Computed values

| formula | space group | method | net magnetization [μB/atom] |
|---|---|---|---|
| Ca2Cu2Sn3 | Cmcm | DFT (r2SCAN) | 0.00 |
| Mg2Mn3O8 | C2/m | r2SCAN+U | 0.00 |
| Zr3TiVAg | I4/mmm | DFT (LDA) | 0.00 |
| Ca23YPaW7O48 | P-1 | r2SCANh | 0.00 |
| Ba3Fe2IrO9 | P-3m1 | r2SCAN+U | 0.00 |
| CoPtCu | Pmmn | DFT (r2SCAN) | 0.00 |
| La6RuIn2 | P-62m | DFT (r2SCAN) | 0.16 |
| InGe | P-1 | DFT (r2SCAN) | 0.00 |
| VCo4Ga3 | I4/mmm | DFT (r2SCAN) | 0.00 |
| Sn3VS2Se6 | P3m1 | DFT (LDA) | 0.10 |
| ScMnInBi3 | P4/mbm | r2SCAN+rVV10 | 0.00 |
| KCu2H3P2O8F2 | C2/m | DFT (r2SCAN) | 0.00 |